Within DFT-LDA, CdMgMoWO8 (space group P2) is found to have a conventional cell volume of 136.2 Å³ and a number of formula units Z of 1. Within MACE-MPA-0 (machine-learned potential), CeAg2P2 (space group P4/nmm) is found to have a volume of the unit cell of 203.2 Å³ and a number of formula units Z of 2. NbV2Mo (space group Pmma) was studied in r²SCAN, where its conventional cell volume equals 120.2 Å³ and its number of atoms in the cell equals 8. WTa3SeTe7 (space group Pm) was studied in optB88-vdW, where its unit cell volume equals 326.3 Å³, its number of atoms in the cell equals 12 and its volume per atom equals 27.19 Å³.